Computed values

Compound, Space group, Functional, Total magnetic moment [μB per formula unit]
BaCu, "R-3m, No. 166", r²SCAN, 0.00